Calculated properties

Formula, Symmetry, System, Functional, Remark, Result
Ta2V0.75Co0.25O6, P42/mnm, random alloy, r²SCAN+U, -, mixing energy 0.0 meV/atom; interaction parameter 0.002 eV per shared site; net spin moment 0.00 μB/atom; density 8.15 g/cm³; volume above Vegard's law 0.0 %
NiFeGaO4, P4122, -, r²SCAN+U, without LO-TO splitting, highest zone-center phonon 721 cm-1